Computed values

HSE06 gives cubic perovskite cesium lead trifluoride a calculated direct gap Eg^dir of 3.81 eV, a calculated band gap in the presence of spin-orbit coupling of 2.69 eV and a calculated smallest same-k valence-to-conduction gap with SOC of 2.69 eV.